First-principles data

[r²SCAN] MgCO3 (R32): electronic dielectric constant = 2.63, lowest zone-centre optical mode frequency = 212 cm⁻¹, highest zone-centre vibrational frequency including the LO shift = 1597 cm⁻¹, mean infrared-active phonon frequency = 287 cm⁻¹
[r²SCAN] Al2CuTi (P4/mmm, no. 123): ρ = 4.75 g/cm^3, E_hull (compound itself excluded from the hull) = -8 meV per atom, cohesive energy (E_coh) = 4.35 eV/atom, density of states at the Fermi energy = 0.43 per eV per atom
[GFN1-xTB (tight binding)] wurtzite indium arsenide (P63mc, no. 186), -3% biaxial strain in the (0001) plane, other dimensions held: energy relative to the unstrained structure = 19.79 meV per atom, ⟨σ_∥⟩ (tension positive) = -4.016 GPa
[r2SCAN+rVV10] NaTaN2 (R-3m): ρ = 8.18 g/cm^3, E_hull (compound itself excluded from the hull) = -174 meV per atom, cohesive energy (E_coh) = 5.93 eV/atom